Computed values

r2SCAN meta-GGA gives intermetallic Ni6GaAl3 [P21/m, No. 11] a hull distance of 38 meV per atom, an energy of cohesion of 4.65 eV per atom, an electronic density of states at the Fermi level N(E_F) of 0.53 per eV per atom, an unrenormalised electronic heat capacity coefficient of 12.4 mJ/(mol K²) and a theoretical density of 7.28 g/cm3.
PBEsol+DMFT predicts that the barium manganese nitride Ba3MnN3 [P63/m, No. 176] has an electronic specific-heat coefficient γ of 31.997 mJ/(mol K²).
r2SCAN meta-GGA gives intermetallic Mg2Ag8Ga [C2/m, No. 12] a hull distance of 20 meV per atom, an energy of cohesion of 2.73 eV per atom, an electronic density of states at the Fermi level N(E_F) of 0.27 per eV per atom, an unrenormalised electronic heat capacity coefficient of 6.9 mJ/(mol K²) and a theoretical density of 8.55 g/cm3.
PBEsol+DMFT gives Co4AlInGaGe [Pmm2, No. 25] an electronic specific-heat coefficient γ of 40.656 mJ/(mol K²).